DFT results

[r2SCAN meta-GGA] Mg3TeSeS in Cc: magnetic moment per formula unit = 0.00 μB